chalcopyrite SnZnN2, zinc vacancy; r2SCAN with HSE06 band edges (remark: further charges may be stable); (2+/2-) defect level above the top of the valence band 0.99 eV; (2+/2-) defect level below the bottom of the conduction band 0.18 eV
LiTlUS3 in Cmcm; DFT (r2SCAN); computed lowest direct bandgap 0.51 eV